r²SCAN gives Ti₂AuAl (I4/mmm) a unit cell volume (8 atoms) of 130.6 Å³.
r²SCAN predicts that CaSnO₃ (C2/m) has a unit cell volume of 301.8 Å³, a number of formula units Z of 4 and a volume per atom of 15.09 Å³.
r²SCAN predicts that CaEu(CN₂)Br₂ (Cm) has a unit cell volume (14 atoms) of 297.6 Å³ and a volume per atom of 21.26 Å³.
HSE06 predicts that MgTaPd₆ (P4/mmm) has a unit cell volume (Z = 1) of 121.6 Å³.